| compound | symmetry | system | method | result |
|---|---|---|---|---|
| trigonal In2GaPSb2 | P3m1, no. 156 | (11-20)-oriented surface, 6.5 Å slab | r2SCAN meta-GGA | calculated electronic band gap 0.54 eV |
| monoclinic Pr2Te4O11 | C2/c, no. 15 | 300 K | r2SCAN meta-GGA | grain-interior phonon thermal conductivity parallel to a at 100 nm grain size 2.0 W/m·K; phonon thermal conductivity in the b direction inside one 100 nm grain 1.4 W/m·K; lattice thermal conductivity along the c axis within a single 100 nm grain 1.4 W/m·K |
| cubic MoMnFeAl | F-43m, no. 216 | (110)-oriented surface, 8.2 Å slab | rMS-RPBEl | work function φ 4.59 eV |
| Tl3(B12H12)Cl | R-3m | - | r²SCAN shifted to the HSE06 gap + spin-orbit coupling | real part of the refractive index at 589 nm with the electric field perpendicular to c 2.10; refractive index n in the crystallographic c direction at λ = 589 nm 2.09 |